At the DFT (r2SCAN) level, Ga<sub>8</sub>Cu<sub>4</sub>La (I4/mmm, #139) shows a formation energy of -0.23 eV per atom.
According to DFT (LDA), Al<sub>3</sub>S<sub>4</sub> (Fd-3m, #227) has a formation energy of -1.10 eV per atom.